Calculated properties

compound, space group, theory, result
ScNiZn11, C2/m, DFT (r2SCAN), EFG tensor eigenvalue V_zz for Sc -0.92 ×10²¹ V/m²; EFG asymmetry parameter η at the Sc site 0.10; magnitude of C_Q(Sc) 4.88 MHz; position of the highest-frequency peak in the scandium NQR spectrum 1.04 MHz; EFG tensor eigenvalue V_zz for Ni 1.16 ×10²¹ V/m²; EFG asymmetry parameter η at the Ni site 0.18
Tl2IrNaH6, P-3m1, DFT (r2SCAN), EFG tensor eigenvalue V_zz for Na -3.37 ×10²¹ V/m²; EFG asymmetry parameter η at the Na site 0.00; magnitude of C_Q(Na) 8.48 MHz; position of the highest-frequency peak in the sodium NQR spectrum 4.24 MHz; EFG tensor eigenvalue V_zz for Tl 7.42 ×10²¹ V/m²; EFG asymmetry parameter η at the Tl site 0.00
SrTiGe3, P63/mmc, DFT (r2SCAN), EFG tensor eigenvalue V_zz for Sr 1.91 ×10²¹ V/m²; EFG asymmetry parameter η at the Sr site 0.00; magnitude of C_Q(Sr) 14.1 MHz; position of the highest-frequency peak in the strontium NQR spectrum 2.34 MHz; EFG tensor eigenvalue V_zz for Ti -1.80 ×10²¹ V/m²; EFG asymmetry parameter η at the Ti site 0.00
Ni15ZnGe4, P4/mmm, DFT (r2SCAN), EFG tensor eigenvalue V_zz for Zn 0.35 ×10²¹ V/m²; EFG asymmetry parameter η at the Zn site 0.00; magnitude of C_Q(Zn) 1.04 MHz; position of the highest-frequency peak in the zinc NQR spectrum 0.311 MHz
InZnCa2, P4/mmm, DFT (r2SCAN), EFG tensor eigenvalue V_zz for Ca -1.03 ×10²¹ V/m²; EFG asymmetry parameter η at the Ca site 0.63; magnitude of C_Q(Ca) 1.02 MHz; position of the highest-frequency peak in the calcium NQR spectrum 0.209 MHz; EFG tensor eigenvalue V_zz for Zn -1.29 ×10²¹ V/m²; EFG asymmetry parameter η at the Zn site 0.00
Sn2Ca3, P4/mbm, DFT (r2SCAN), EFG tensor eigenvalue V_zz for Sn -13.6 ×10²¹ V/m²; EFG asymmetry parameter η at the Sn site 0.92
KCa2AtO6, R3, DFT (r2SCAN), EFG tensor eigenvalue V_zz for K 2.27 ×10²¹ V/m²; EFG asymmetry parameter η at the K site 0.00; magnitude of C_Q(K) 3.31 MHz; position of the highest-frequency peak in the potassium NQR spectrum 1.65 MHz; EFG tensor eigenvalue V_zz for At -0.46 ×10²¹ V/m²; EFG asymmetry parameter η at the At site 0.00
Ga3CoPr8, P6_3mc, DFT (r2SCAN), EFG tensor eigenvalue V_zz for Co 1.53 ×10²¹ V/m²; EFG asymmetry parameter η at the Co site 0.00; magnitude of C_Q(Co) 15.5 MHz; position of the highest-frequency peak in the cobalt NQR spectrum 3.33 MHz; EFG tensor eigenvalue V_zz for Ga 2.58 ×10²¹ V/m²; EFG asymmetry parameter η at the Ga site 0.93
RaMg2OsH8, P42/mmc, DFT (r2SCAN), EFG tensor eigenvalue V_zz for Ra -20.9 ×10²¹ V/m²; EFG asymmetry parameter η at the Ra site 0.10; EFG tensor eigenvalue V_zz for Mg 1.41 ×10²¹ V/m²; EFG asymmetry parameter η at the Mg site 0.32; magnitude of C_Q(Mg) 6.79 MHz; position of the highest-frequency peak in the magnesium NQR spectrum 2.00 MHz
Nb3SeS3, P63/m, DFT (r2SCAN), EFG tensor eigenvalue V_zz for S 1.60 ×10²¹ V/m²; EFG asymmetry parameter η at the S site 0.45; magnitude of C_Q(S) 2.69 MHz; position of the highest-frequency peak in the sulfur NQR spectrum 1.39 MHz
perovskite NaSbO3, Pnma, DFT (r2SCAN), EFG tensor eigenvalue V_zz for Na -0.84 ×10²¹ V/m²; EFG asymmetry parameter η at the Na site 0.38; magnitude of C_Q(Na) 2.10 MHz; position of the highest-frequency peak in the sodium NQR spectrum 1.08 MHz; EFG tensor eigenvalue V_zz for Sb -1.29 ×10²¹ V/m²; EFG asymmetry parameter η at the Sb site 0.90
SrRh6GeSb3, P-6m2, DFT (r2SCAN), EFG tensor eigenvalue V_zz for Sr -1.84 ×10²¹ V/m²; EFG asymmetry parameter η at the Sr site 0.00; magnitude of C_Q(Sr) 13.6 MHz; position of the highest-frequency peak in the strontium NQR spectrum 2.27 MHz; EFG tensor eigenvalue V_zz for Ge -1.24 ×10²¹ V/m²; EFG asymmetry parameter η at the Ge site 0.00